First-principles data

r²SCAN gives barium orthotellurate [P2$_{1}$/c] a net spin moment of 0.00 Bohr magnetons per atom.

r²SCAN gives RbCu(SO$_{4}$)$_{2}$ [P321] (remark: the magnetic order is undecided) a net spin moment of 0.17 Bohr magnetons per atom.

r²SCAN gives CaNiH$_{3}$ (calcium nickel hydride) [Pm$\bar{3}$m] a net spin moment of 0.00 Bohr magnetons per atom.

r²SCAN gives Ba$_{4}$S$_{3}$Cl$_{2}$ [R$\bar{3}$m] a net spin moment of 0.00 Bohr magnetons per atom.